Computed values

At the PET-MAD, harmonic, at constant volume, on a structure that the potential relaxed and DFT didn't level, Bi<sub>4</sub>As<sub>2</sub>S<sub>3</sub> (P-3m1) shows a harmonic heat capacity at 298 K by a learned potential of 216.0 J/(mol K). According to PET-MAD, harmonic, at constant volume, on a structure that the potential relaxed and DFT didn't, NiPtS<sub>2</sub> (Pmna) has a harmonic heat capacity at 298 K by a learned potential of 86.4 J/(mol K). At the PET-OMat, harmonic, at constant volume, on a structure that the potential relaxed and DFT didn't level, Y<sub>2</sub>RuO<sub>5</sub> (C2/m) shows a harmonic heat capacity at 298 K by a learned potential of 160.0 J/(mol K). According to a learned potential, harmonic, at constant volume, without any electrons' part, on a structure that the potential relaxed and DFT didn't, Ta<sub>2</sub>Al<sub>4</sub>C<sub>5</sub> (R-3m) has a harmonic heat capacity at 298 K by a learned potential of 185 J/(mol K). According to a learned potential, harmonic, at constant volume, without any electrons' part, on a structure that the potential relaxed and DFT didn't, PbLaNiNbO<sub>6</sub> (P-1) has a harmonic heat capacity at 298 K by a learned potential of 203 J/(mol K). At the a learned potential, harmonic, at constant volume, on a structure that the potential relaxed and DFT didn't level, Na<sub>9</sub>RhSi<sub>6</sub>O<sub>18</sub> (R3c) shows a harmonic heat capacity at 298 K by a learned potential of 598 J/(mol K). According to PET-MAD, harmonic, at constant volume, on a structure that the potential relaxed and DFT didn't, Sc<sub>4</sub>As<sub>2</sub>S<sub>3</sub> (Immm) has a harmonic heat capacity at 298 K by a learned potential of 206.1 J/(mol K). At the a learned potential, harmonic, at constant volume, without any electrons' part, on a structure that the potential relaxed and DFT didn't level, double perovskite barium manganese tungstate (Ba2MnWO6) (element: Mn) shows a harmonic heat capacity at 298 K by a learned potential of 203 J/(mol K). According to a learned potential, harmonic, at constant volume, without any electrons' part, on a structure that the potential relaxed and DFT didn't, Ba<sub>11</sub>Mn<sub>24</sub>GeSb<sub>24</sub> (Imm2) (element: Ge) has a harmonic heat capacity at 298 K by a learned potential of 1452 J/(mol K). At the PET-OMat, harmonic, at constant volume, on a structure that the potential relaxed and DFT didn't level, Gd<sub>2</sub>TaO<sub>5</sub> (C2/m) shows a harmonic heat capacity at 298 K by a learned potential of 163.2 J/(mol K). At the a learned potential, harmonic, at constant volume, without any electrons' part, on a structure that the potential relaxed and DFT didn't level, Sc<sub>5</sub>Si<sub>3</sub> (P6<sub>3</sub>/mcm) (element: Sc) shows a harmonic heat capacity at 298 K by a learned potential of 179.2 J/(mol K). According to a learned potential, harmonic, at constant volume, without any electrons' part, on a structure that the potential relaxed and DFT didn't, Be<sub>2</sub>Si<sub>2</sub>As<sub>3</sub>P (C2) has a harmonic heat capacity at 298 K by a learned potential of 157.6 J/(mol K). According to PET-OMat, harmonic, at constant volume, on a structure that the potential relaxed and DFT didn't, MnScThO5 (C2/m) has a harmonic heat capacity at 298 K by a learned potential of 158.4 J/(mol K). At the a learned potential, harmonic, at constant volume, on a structure that the potential relaxed and DFT didn't level, CrNbO4 (P2/c) shows a harmonic heat capacity at 298 K by a learned potential of 108.0 J/(mol K). According to PET-OMat, harmonic, at constant volume, on a structure that the potential relaxed and DFT didn't, La<sub>3</sub>Y<sub>2</sub>Si<sub>5</sub> (C2/m) has a harmonic heat capacity at 298 K by a learned potential of 232 J/(mol K). At the PET-MAD, harmonic, at constant volume, on a structure that the potential relaxed and DFT didn't level, MoAl4C3 (R-3m) shows a harmonic heat capacity at 298 K by a learned potential of 140.8 J/(mol K). At the a learned potential, harmonic, at constant volume, without any electrons' part, on a structure that the potential relaxed and DFT didn't level, HfZrN (P3m1) shows a harmonic heat capacity at 298 K by a learned potential of 63.6 J/(mol K). According to PET-MAD, harmonic, at constant volume, on a structure that the potential relaxed and DFT didn't, Zr<sub>3</sub>MoN<sub>6</sub> (Cmc2<sub>1</sub>) has a harmonic heat capacity at 298 K by a learned potential of 180 J/(mol K). At the a learned potential, harmonic, at constant volume, on a structure that the potential relaxed and DFT didn't level, NaLi<sub>7</sub>Be<sub>4</sub>F<sub>16</sub> (Pm) (element: Li) shows a harmonic heat capacity at 298 K by a learned potential of 526 J/(mol K). According to PET-MAD, harmonic, at constant volume, on a structure that the potential relaxed and DFT didn't, SnMo<sub>3</sub>SiN<sub>5</sub> (P-1) has a harmonic heat capacity at 298 K by a learned potential of 178 J/(mol K). According to PET-OMat, harmonic, at constant volume, on a structure that the potential relaxed and DFT didn't, LaMnHfO<sub>5</sub> (P31m) has a harmonic heat capacity at 298 K by a learned potential of 160.0 J/(mol K). According to PET-MAD, harmonic, at constant volume, on a structure that the potential relaxed and DFT didn't, MoPNSe<sub>3</sub> (C2/m) has a harmonic heat capacity at 298 K by a learned potential of 124.8 J/(mol K). At the a learned potential, harmonic, at constant volume, on a structure that the potential relaxed and DFT didn't level, KMgAsO<sub>4</sub> (P6<sub>3</sub>) shows a harmonic heat capacity at 298 K by a learned potential of 128.8 J/(mol K). According to PET-MAD, harmonic, at constant volume, on a structure that the potential relaxed and DFT didn't, ZrTi<sub>2</sub>N<sub>4</sub> (Cmcm) has a harmonic heat capacity at 298 K by a learned potential of 127.4 J/(mol K). At the PET-MAD, harmonic, at constant volume, on a structure that the potential relaxed and DFT didn't level, Ag<sub>2</sub>MgO<sub>2</sub> (P4<sub>1</sub>2<sub>1</sub>2) shows a harmonic heat capacity at 298 K by a learned potential of 104.0 J/(mol K). According to PET-OMat, harmonic, at constant volume, on a structure that the potential relaxed and DFT didn't, BaCr<sub>2</sub>Te<sub>4</sub> (Pnma) has a harmonic heat capacity at 298 K by a learned potential of 169.4 J/(mol K). According to PET-OMat, harmonic, at constant volume, on a structure that the potential relaxed and DFT didn't, Sr<sub>4</sub>ScO<sub>5</sub> (I4/m) has a harmonic heat capacity at 298 K by a learned potential of 220 J/(mol K). According to a learned potential, harmonic, at constant volume, on a structure that the potential relaxed and DFT didn't, cubic perovskite strontium metasilicate (SrSiO3) has a harmonic heat capacity at 298 K by a learned potential of 88.5 J/(mol K). Experimentally, SrSiO3 (C2/c) has a heat capacity of 88.5 J/(mol K) (298 K). At the PET-OMat, harmonic, at constant volume, on a structure that the potential relaxed and DFT didn't level, YCoHfN<sub>3</sub> (Pnma) shows a harmonic heat capacity at 298 K by a learned potential of 118.2 J/(mol K). According to a learned potential, harmonic, at constant volume, without any electrons' part, on a structure that the potential relaxed and DFT didn't, L12 Ni<sub>3</sub>Ge (Pm-3m) has a harmonic heat capacity at 298 K by a learned potential of 92.0 J/(mol K). According to a learned potential, harmonic, at constant volume, on a structure that the potential relaxed and DFT didn't, K3CuIn4Se8 (P21) has a harmonic heat capacity at 298 K by a learned potential of 384 J/(mol K). According to a learned potential, harmonic, at constant volume, on a structure that the potential relaxed and DFT didn't, ZrRu3C (Pm-3m) has a harmonic heat capacity at 298 K by a learned potential of 105.0 J/(mol K).